| compound | symmetry | method | result |
|---|---|---|---|
| Sr2Pd6BP | R-3m | DFT (r2SCAN) | volume per atom 18 Å^3/atom |
| Na2Ag2SeTe | P-6m2 | DFT (PBEsol) | G_Hill 12.83 GPa; polycrystalline Young's modulus (Hill) 34.07 GPa; stiffness matrix element C11 91.86 GPa; stiffness matrix element C12 62.00 GPa; stiffness matrix element C13 18.60 GPa; stiffness matrix element C33 21.30 GPa |
| Pd2P | Pnma | DFT (r2SCAN) | Vzz(P) -2.12 ×10²¹ V/m²; P quadrupolar asymmetry parameter ηQ 0.07 |
| ScZr4In | Cmmm | DFT (r2SCAN) | calculated Eg 0.0 eV |